DFT results

According to r2SCAN, TcRu [P-6m2, No. 187] has a number of electrons in occupied 4d states per Tc atom of 6.0, an occupied Tc 4d band center relative to the Fermi level of -2.90 eV, a number of electrons in occupied 4d states per Ru atom of 7.2 and an occupied Ru 4d band center relative to the Fermi level of -3.07 eV.
According to r2SCAN+rVV10, AgMg(110) on Mo2C(110) (ζ-Fe2N structure) has a separation work of 2.54 J/m2, a work of adhesion (capped at twice the metal surface energy) of 2.18 J/m2, a contact angle θ of 0 degrees and a vertical distance across the interface of 1.99 Å.
At the r2SCAN level, LaZnAl [Imma, No. 74] shows an interband ε2 at 3 eV of 11 and an interband ε2 at 5 eV of 8.9.
At the r2SCAN level, ScRh3Zn2 [P-3m1] shows an atomic volume of 14.2 Å3/atom.
According to r2SCAN, NbRuIrCo [Pmmm, No. 47] (+0.8% biaxial strain parallel to (001)) has a density of electronic states g(E) within roughly 0.2 eV on either side of the Fermi level of 0.775 states/eV per atom, an average Fermi velocity of 4.259 10⁵ m/s, a strain energy of 2.595 meV atom⁻¹ and an avg. in-plane stress (+ = tension) of 3.625 GPa.
At the r2SCAN+rVV10 level, TlCu(SO4)(OH) [P2_1/m, No. 11] shows an absolute local spin moment on Cu including SOC of 0.70 Bohr magnetons.
According to OFR2, TaRh2Ru [P4/mmm, No. 123] (at the lattice parameters of TaRh2Ni) has a density of electronic states g(E) within roughly 0.2 eV on either side of the Fermi level of 0.737 states/eV per atom and an average Fermi velocity of 4.941 10⁵ m/s.
According to r2SCAN, Ti2PdPtGa2 [P-6m2, No. 187] has a shear modulus of elasticity of 61.0 GPa, an E of 162 GPa, a negative ratio of transverse to axial strain of 0.33, a calculated density of 9.74 g/cm^3, a bulk modulus of elasticity of 154 GPa and a universal elastic anisotropy index of 0.63.